[LDA] rhombohedral Sn4SSeTe2 (R-3m): volume per atom = 27 Å³ per atom
[r2SCAN] tetragonal Ca2ZrS2Se2 (I4/mmm): volume per atom = 26 Å³ per atom
[r2SCAN] rhombohedral MoRu4Co (R3), -0.8% isotropic strain within the (0001) plane: volume per atom = 13 Å³ per atom
[r2SCAN] monoclinic Ag3PuI2F6 (C2/m): volume per atom = 22 Å³ per atom
[HSE06] monoclinic HfZr2O6 (P21/c): volume per atom = 12 Å³ per atom
[HSE06] orthorhombic MgCd3Te4 (Amm2): volume per atom = 35 Å³ per atom
[r2SCAN] Ni7Sn2GeAs2 (I4/mmm): volume per atom = 15 Å³ per atom
[vdW-DF3-opt2] rhombohedral Pb3As2 (R-3m): volume per atom = 29 Å³ per atom